Calculated properties

[r2SCAN] O1 Sc3 Sn1 in #127: electronic heat capacity = 2.5 J/(mol K)
[r2SCAN] Ge2 La1 Mn2 in #139: electronic heat capacity = 1.5 J/(mol K)